{"formula": "Cu3In2Ge", "sg": "P6/mmm", "case": "on the lattice of Ni3In2Ge", "xc": "MACE-MPA-0 (machine-learned potential)", "lowest optical phonon at the zone centre (negative if imaginary) [cm⁻¹]": 23.14}
{"formula": "ordered Cd0.6Zn0.4Se0.4Te0.6", "sg": "#160", "case": "-1.5% isotropic strain within the (0001) plane", "xc": "Stillinger-Weber (force field)", "lowest optical phonon at the zone centre (negative if imaginary) [cm⁻¹]": 34.47}
{"formula": "Ba2TiSnO6", "sg": "#225", "case": "pressurized to 6 GPa", "xc": "r2SCAN meta-GGA", "lowest optical phonon at the zone centre (negative if imaginary) [cm⁻¹]": 134.2, "mean lattice thermal conductivity at 300 K [W/(m K)]": 10.98, "mean lattice thermal conductivity at 300 K with a single isotope of each element [W/(m K)]": 11.14}
{"formula": "rock-salt YN", "sg": "Fm-3m", "case": "-3% uniaxial strain along [001]", "xc": "r2SCAN meta-GGA", "lowest optical phonon at the zone centre (negative if imaginary) [cm⁻¹]": 138.1}
{"formula": "ordered Si0.5Sn0.5", "sg": "#186", "case": "-0.5% isotropic strain within the (0001) plane", "xc": "DFT-LDA", "lowest optical phonon at the zone centre (negative if imaginary) [cm⁻¹]": 37.26}
{"formula": "CuSiAsTe", "sg": "#160", "xc": "DFT (PBEsol)", "lowest optical phonon at the zone centre (negative if imaginary) [cm⁻¹]": 50.54}
{"formula": "Ni3Al2Si", "sg": "#123", "xc": "SevenNet-0 (machine-learned potential)", "lowest optical phonon at the zone centre (negative if imaginary) [cm⁻¹]": 107.9}
{"formula": "Nb4Au", "sg": "#69", "xc": "PET-OMAD-S (machine-learned potential)", "lowest optical phonon at the zone centre (negative if imaginary) [cm⁻¹]": 37.99}
{"formula": "Sc2TiN2", "sg": "#71", "xc": "PET-OMat-S (machine-learned potential)", "lowest optical phonon at the zone centre (negative if imaginary) [cm⁻¹]": 203.3}
{"formula": "Y2Fe2CSi2", "sg": "#12", "xc": "PET-OMat-S (machine-learned potential)", "lowest optical phonon at the zone centre (negative if imaginary) [cm⁻¹]": 154.4}
{"formula": "tetragonal zircon BiVO4", "sg": "I41/amd", "case": "+1.6% uniaxial strain along [100]", "xc": "MACE-MPA-0 (machine-learned potential)", "lowest optical phonon at the zone centre (negative if imaginary) [cm⁻¹]": 56.97}
{"formula": "Pd4Cu3", "sg": "R3", "xc": "DFT (PBEsol)", "lowest optical phonon at the zone centre (negative if imaginary) [cm⁻¹]": 111.9}
{"formula": "MgLaZnIn2", "sg": "#119", "xc": "DFT (PBEsol)", "lowest optical phonon at the zone centre (negative if imaginary) [cm⁻¹]": 51.13, "resistivity from phonons at 300 K (in the basal plane) [μΩ cm]": 20.95, "resistivity from phonons at 300 K (along c) [μΩ cm]": 44.57, "electron-phonon coupling constant λ": 0.294, "electrons' mean free path at 300 K [nm]": 11.43}
{"formula": "Sn2O3", "sg": "#12", "xc": "rVV10", "lowest optical phonon at the zone centre (negative if imaginary) [cm⁻¹]": 61.97}
{"formula": "D019 Fe3Ga", "case": "+0.8% isotropic strain within the (10-10) plane", "xc": "r2SCAN meta-GGA", "lowest optical phonon at the zone centre (negative if imaginary) [cm⁻¹]": 56.57}
{"formula": "ordered In0.75Al0.25As0.75Sb0.25", "sg": "#25", "case": "pressurized to 2 GPa", "xc": "r2SCAN meta-GGA", "lowest optical phonon at the zone centre (negative if imaginary) [cm⁻¹]": 38.85}